1. Zr4RbN5 [R-3m, #166]: DFT (r2SCAN) surface area fraction of the dominant form on the equilibrium crystal shape 59 %, elongation of the Wulff shape 1, Wulff crystal sphericity 0.67, ΔEf (5 nm particle) -1.560 eV atom⁻¹